Computed values

## Sc2NiAl4Si2 (I4/mmm, tetragonal)
DFT (r2SCAN) results
interband part of Im ε(ω) at a photon energy of 0.5 eV: 19
interband part of Im ε(ω) at a photon energy of 0.75 eV: 19
interband part of Im ε(ω) at a photon energy of 1 eV: 22
interband part of Im ε(ω) at a photon energy of 1.25 eV: 24
interband part of Im ε(ω) at a photon energy of 1.5 eV: 22
interband part of Im ε(ω) at a photon energy of 2 eV: 18

## BaBi3 (C2/m)
r2SCAN+rVV10 results
interband part of Im ε(ω) at a photon energy of 0.5 eV: 15
interband part of Im ε(ω) at a photon energy of 0.75 eV: 12
interband part of Im ε(ω) at a photon energy of 1 eV: 13
interband part of Im ε(ω) at a photon energy of 1.25 eV: 15
interband part of Im ε(ω) at a photon energy of 1.5 eV: 21
interband part of Im ε(ω) at a photon energy of 2 eV: 27

## LaRhIr2Al4 (R-3m, rhombohedral)
DFT (r2SCAN) results
interband part of Im ε(ω) at a photon energy of 3 eV: 10
interband part of Im ε(ω) at a photon energy of 5 eV: 5.9

## Ca2Ni4InSb3 (P-4m2, tetragonal)
DFT (r2SCAN) results
interband part of Im ε(ω) at a photon energy of 0.5 eV: 45
interband part of Im ε(ω) at a photon energy of 0.75 eV: 27
interband part of Im ε(ω) at a photon energy of 1 eV: 22
interband part of Im ε(ω) at a photon energy of 1.25 eV: 16
interband part of Im ε(ω) at a photon energy of 1.5 eV: 13
interband part of Im ε(ω) at a photon energy of 2 eV: 12

## BaCu5Au7 (Imm2, orthorhombic)
DFT (r2SCAN) results
interband part of Im ε(ω) at a photon energy of 0.5 eV: 117
interband part of Im ε(ω) at a photon energy of 0.75 eV: 78
interband part of Im ε(ω) at a photon energy of 1 eV: 50
interband part of Im ε(ω) at a photon energy of 1.25 eV: 30
interband part of Im ε(ω) at a photon energy of 1.5 eV: 20
interband part of Im ε(ω) at a photon energy of 2 eV: 13

## Y2TaRu5B2 (P4/mbm, tetragonal)
DFT (r2SCAN) results
interband part of Im ε(ω) at a photon energy of 3 eV: 23
interband part of Im ε(ω) at a photon energy of 5 eV: 12

## LiEuCo4P4 (P4/mmm, tetragonal)
DFT (r2SCAN) results
interband part of Im ε(ω) at a photon energy of 3 eV: 8.8
interband part of Im ε(ω) at a photon energy of 5 eV: 8.2

## AgZn6Ga (Amm2, orthorhombic)
DFT (r2SCAN) results
interband part of Im ε(ω) at a photon energy of 3 eV: 11
interband part of Im ε(ω) at a photon energy of 5 eV: 2.1